Computed values

With r²SCAN, we obtain for Zn2GeS4 (I-42m, tetragonal) a calculated density of 3.70 g/cm³, a signed distance to the hull of all other phases (positive above) of 7 meV/atom and a cohesive energy (E_coh) of 3.39 eV/atom. Calculations on Ru4Pt4Sb (I41/amd, tetragonal) with r²SCAN yield a calculated density of 15.19 g/cm³, a signed distance to the hull of all other phases (positive above) of 40 meV/atom, a cohesive energy (E_coh) of 5.70 eV/atom and a total density of states (TDOS) at E_F of 0.59 per eV per atom. With r²SCAN, we obtain for Y2Pt2Pb (P4/mbm, tetragonal) a calculated density of 11.45 g/cm³, a signed distance to the hull of all other phases (positive above) of -19 meV/atom, a cohesive energy (E_coh) of 5.62 eV/atom and a total density of states (TDOS) at E_F of 0.45 per eV per atom. Calculations on PbHgMoO5 (C2/c) with r²SCAN yield a calculated density of 7.23 g/cm³, a signed distance to the hull of all other phases (positive above) of 36 meV/atom and a cohesive energy (E_coh) of 4.41 eV/atom. With r²SCAN, we obtain for ThRu2B2 (Fddd, orthorhombic) a calculated density of 10.18 g/cm³, a signed distance to the hull of all other phases (positive above) of -54 meV/atom, a cohesive energy (E_coh) of 6.81 eV/atom and a total density of states (TDOS) at E_F of 0.28 per eV per atom. In the lab, BN (P63/mmc) shows a density of 2.2 g/cm³ (hexagonal) and a cohesive energy of 6.6 eV per atom (hexagonal). Calculations on BN (P63/mmc) with r²SCAN yield a calculated density of 2.21 g/cm³, a signed distance to the hull of all other phases (positive above) of -1241 meV/atom and a cohesive energy (E_coh) of 6.87 eV/atom. With r2SCAN+rVV10, we obtain for Cs2MgTi5O12 (C2, monoclinic) a calculated density of 4.18 g/cm³, a signed distance to the hull of all other phases (positive above) of -10 meV/atom and a cohesive energy (E_coh) of 6.31 eV/atom. With r2SCAN+U, we obtain for Li3MnCr2O6 (P-1, triclinic) a calculated density of 4.29 g/cm³ and a signed distance to the hull of all other phases (positive above) of 13 meV/atom. With r²SCAN, we obtain for PdIn2Te4 (I4/m, tetragonal) a calculated density of 5.98 g/cm³, a signed distance to the hull of all other phases (positive above) of 24 meV/atom and a cohesive energy (E_coh) of 2.98 eV/atom. Calculations on KAg2PS4 (I-42m, tetragonal) with PBE yield a calculated density of 3.66 g/cm³, a signed distance to the hull of all other phases (positive above) of -23 meV/atom and a cohesive energy (E_coh) of 3.19 eV/atom. With r2SCAN+rVV10, we obtain for TlRhTe2 (P-3m1, trigonal) a calculated density of 8.69 g/cm³, a signed distance to the hull of all other phases (positive above) of 2 meV/atom, a cohesive energy (E_coh) of 3.70 eV/atom and a total density of states (TDOS) at E_F of 0.28 per eV per atom. Calculations on CsPtTl (P63/mmc) with PBE yield a calculated density of 7.94 g/cm³, a signed distance to the hull of all other phases (positive above) of 16 meV/atom, a cohesive energy (E_coh) of 2.83 eV/atom and a total density of states (TDOS) at E_F of 0.39 per eV per atom.